First-principles data

## Zr6GeAs3P2 (C2/m)
DFT-r2SCAN results
plasma energy: 3.43 eV
Fermi velocity vF (rms): 4.75 ×10⁵ m/s
ρλ: 21.5 ×10⁻¹⁶ Ω m²
lowest free-carrier plasma energy: 2.54 eV
maximum Drude plasma frequency: 4.34 eV
resistivity scaling figure of merit ρλ for the best axis: 14.6 ×10⁻¹⁶ Ω m²

## Ir3Sc2Si (P6_3/mmc)
DFT-r2SCAN results
plasma energy: 3.34 eV
Fermi velocity vF (rms): 3.72 ×10⁵ m/s
ρλ: 17.9 ×10⁻¹⁶ Ω m²
lowest free-carrier plasma energy: 2.52 eV
maximum Drude plasma frequency: 4.56 eV
resistivity scaling figure of merit ρλ for the best axis: 10.9 ×10⁻¹⁶ Ω m²

## AlNbTa6 (Cmmm)
DFT-r2SCAN results
plasma energy: 3.80 eV
Fermi velocity vF (rms): 3.08 ×10⁵ m/s
ρλ: 11.9 ×10⁻¹⁶ Ω m²
lowest free-carrier plasma energy: 3.17 eV
maximum Drude plasma frequency: 4.59 eV
resistivity scaling figure of merit ρλ for the best axis: 8.38 ×10⁻¹⁶ Ω m²

## TiSi (Cmcm)
DFT-r2SCAN results
plasma energy: 3.07 eV
Fermi velocity vF (rms): 4.24 ×10⁵ m/s
ρλ: 23.2 ×10⁻¹⁶ Ω m²
lowest free-carrier plasma energy: 2.94 eV
maximum Drude plasma frequency: 3.25 eV
resistivity scaling figure of merit ρλ for the best axis: 21.6 ×10⁻¹⁶ Ω m²

## ZnRhMg2 (Cmcm)
DFT-r2SCAN results
plasma energy: 4.72 eV
Fermi velocity vF (rms): 6.53 ×10⁵ m/s
ρλ: 15.2 ×10⁻¹⁶ Ω m²
lowest free-carrier plasma energy: 3.49 eV
maximum Drude plasma frequency: 5.31 eV
resistivity scaling figure of merit ρλ for the best axis: 12.4 ×10⁻¹⁶ Ω m²

## Al7Ag5Sr (Imm2)
DFT-r2SCAN results
plasma energy: 4.73 eV
Fermi velocity vF (rms): 8.32 ×10⁵ m/s
ρλ: 18.9 ×10⁻¹⁶ Ω m²
lowest free-carrier plasma energy: 4.44 eV
maximum Drude plasma frequency: 5.15 eV
resistivity scaling figure of merit ρλ for the best axis: 16.3 ×10⁻¹⁶ Ω m²

## BiPbNa (Cmc2_1)
r2SCAN+rVV10 results
plasma energy: 3.02 eV
Fermi velocity vF (rms): 7.51 ×10⁵ m/s
ρλ: 41.3 ×10⁻¹⁶ Ω m²
lowest free-carrier plasma energy: 1.96 eV
maximum Drude plasma frequency: 3.75 eV
resistivity scaling figure of merit ρλ for the best axis: 27.9 ×10⁻¹⁶ Ω m²

## CuZrHfGe4 (Cmcm)
DFT-r2SCAN results
plasma energy: 3.60 eV
Fermi velocity vF (rms): 5.81 ×10⁵ m/s
ρλ: 23.3 ×10⁻¹⁶ Ω m²
lowest free-carrier plasma energy: 2.27 eV
maximum Drude plasma frequency: 4.23 eV
resistivity scaling figure of merit ρλ for the best axis: 17.4 ×10⁻¹⁶ Ω m²